Calculated properties

Task: estimate the PBEsol+DMFT result for NbCo2Ni2Ag in Imm2.
Answer: electronic heat capacity coefficient γ 30.972 mJ/(mol K²)